DFT results

* Zr3GeO8 (001) (I-42m)/W (100) (Im-3m) junction: r2SCAN+rVV10 (remark: an idealized interface; this method failed its lab check) inverse interface capacitance with frozen ions -1.5 m²/F, added equivalent oxide thickness with frozen ions -0.5 Å
* GeO2 (10-10) (P3121)/Au (111) (Fm-3m) junction: r2SCAN+rVV10 (remark: an idealized interface; this method failed its lab check) inverse interface capacitance with frozen ions -3.5 m²/F, added equivalent oxide thickness with frozen ions -1.2 Å
* HfO2 (10-1) (P21/c)/Mo (110) (Im-3m) junction: r2SCAN+rVV10 (remark: an idealized interface; this method failed its lab check) inverse interface capacitance with frozen ions -0.9 m²/F, added equivalent oxide thickness with frozen ions -0.3 Å
* HfO2 (011) (Pbca)/Al (111) (Fm-3m) junction: r2SCAN+rVV10 (remark: an idealized interface; this method failed its lab check) inverse interface capacitance with frozen ions 0.6 m²/F, added equivalent oxide thickness with frozen ions 0.2 Å